With LDA, we obtain for tetragonal InN₃Sc₂ (I4/mmm, #139) (remark: doubtful) an electron band mass of 0.26 mₑ. With r2SCAN, we obtain for tetragonal Bi₂Cl₃NaO₂ (I4/mmm, #139) a total magnetic moment per atom of 0.00 Bohr magnetons per atom.